DFT results

Task: estimate the r2SCAN result for ZnCd4S5 [No. 160].
Answer: vibrational entropy at 50 K 59 J/(mol K), vibrational entropy at 100 K 138 J/(mol K), vibrational entropy at 200 K 264 J/(mol K), vibrational entropy at 298 K 353 J/(mol K), vibrational entropy at 600 K 520 J/(mol K) and vibrational entropy at 1000 K 646 J/(mol K)

Q: What does r2SCAN+U give for Cr3(PO4)2 (chromium(II) phosphate) [No. 14]?
A: The vibrational entropy at 50 K is 12 J/(mol K), the vibrational entropy at 100 K is 49 J/(mol K), the vibrational entropy at 200 K is 136 J/(mol K), the vibrational entropy at 298 K is 213 J/(mol K), the vibrational entropy at 600 K is 391 J/(mol K) and the vibrational entropy at 1000 K is 542 J/(mol K).

Task: estimate the r2SCAN result for Ba3Ge6O9N4 [No. 143].
Answer: vibrational entropy at 50 K 51 J/(mol K), vibrational entropy at 100 K 152 J/(mol K), vibrational entropy at 200 K 339 J/(mol K), vibrational entropy at 298 K 486 J/(mol K), vibrational entropy at 600 K 805 J/(mol K) and vibrational entropy at 1000 K 1069 J/(mol K)

Task: estimate the r2SCAN+rVV10 result for Bi4SnSe7 [P-3m1].
Answer: vibrational entropy at 50 K 102 J/(mol K), vibrational entropy at 100 K 247 J/(mol K), vibrational entropy at 200 K 433 J/(mol K), vibrational entropy at 298 K 550 J/(mol K), vibrational entropy at 600 K 756 J/(mol K) and vibrational entropy at 1000 K 908 J/(mol K)

Task: estimate the r2SCAN+rVV10 result for Ag2In2TeSe3 [C2].
Answer: vibrational entropy at 50 K 80.8 J/(mol K), vibrational entropy at 100 K 168.0 J/(mol K), vibrational entropy at 200 K 286.4 J/(mol K), vibrational entropy at 298 K 362.4 J/(mol K), vibrational entropy at 600 K 499.2 J/(mol K) and vibrational entropy at 1000 K 600.8 J/(mol K)

Q: What does r2SCAN+U give for ZrNiF6 [No. 148]?
A: The vibrational entropy at 50 K is 16.0 J/(mol K), the vibrational entropy at 100 K is 56.8 J/(mol K), the vibrational entropy at 200 K is 136.8 J/(mol K), the vibrational entropy at 298 K is 199.2 J/(mol K), the vibrational entropy at 600 K is 324.8 J/(mol K) and the vibrational entropy at 1000 K is 424.0 J/(mol K).

Task: estimate the r2SCAN result for Al3Dy [No. 166].
Answer: vibrational entropy at 50 K 7.2 J/(mol K), vibrational entropy at 100 K 30.0 J/(mol K), vibrational entropy at 200 K 76.4 J/(mol K), vibrational entropy at 298 K 111.2 J/(mol K), vibrational entropy at 600 K 177.6 J/(mol K) and vibrational entropy at 1000 K 227.6 J/(mol K)

Q: What does r2SCAN+rVV10 give for InSb2S4Cl [C2/m]?
A: The vibrational entropy at 50 K is 39.2 J/(mol K), the vibrational entropy at 100 K is 102.4 J/(mol K), the vibrational entropy at 200 K is 205.6 J/(mol K), the vibrational entropy at 298 K is 277.6 J/(mol K), the vibrational entropy at 600 K is 411.2 J/(mol K) and the vibrational entropy at 1000 K is 512.0 J/(mol K).

Task: estimate the r2SCAN+U result for CaCrTiP3O12 [No. 161].
Answer: vibrational entropy at 50 K 18 J/(mol K), vibrational entropy at 100 K 68 J/(mol K), vibrational entropy at 200 K 184 J/(mol K), vibrational entropy at 298 K 286 J/(mol K), vibrational entropy at 600 K 527 J/(mol K) and vibrational entropy at 1000 K 734 J/(mol K)

Q: What does r2SCAN+rVV10 give for MgSr2As2 [No. 36]?
A: The vibrational entropy at 50 K is 21.5 J/(mol K), the vibrational entropy at 100 K is 67.0 J/(mol K), the vibrational entropy at 200 K is 137.5 J/(mol K), the vibrational entropy at 298 K is 183.5 J/(mol K), the vibrational entropy at 600 K is 268.5 J/(mol K) and the vibrational entropy at 1000 K is 332.0 J/(mol K).

Q: What does r2SCAN give for AlY3O6 [No. 148]?
A: The vibrational entropy at 50 K is 7 J/(mol K), the vibrational entropy at 100 K is 34 J/(mol K), the vibrational entropy at 200 K is 109 J/(mol K), the vibrational entropy at 298 K is 178 J/(mol K), the vibrational entropy at 600 K is 329 J/(mol K) and the vibrational entropy at 1000 K is 451 J/(mol K).

Q: What does r2SCAN+U give for Co(VO)2(PO4)2·4H2O [No. 2]?
A: The vibrational entropy at 50 K is 22 J/(mol K), the vibrational entropy at 100 K is 86 J/(mol K), the vibrational entropy at 200 K is 235 J/(mol K), the vibrational entropy at 298 K is 367 J/(mol K), the vibrational entropy at 600 K is 680 J/(mol K) and the vibrational entropy at 1000 K is 961 J/(mol K).